First-principles data

1. β-iron monoboride [#62]: PET-OMATPES (a learned potential that was trained on r2SCAN), at its own relaxed structure and not DFT's unit cell volume (Z = 4) 65.12 Å³, volume per atom 8.140 Å³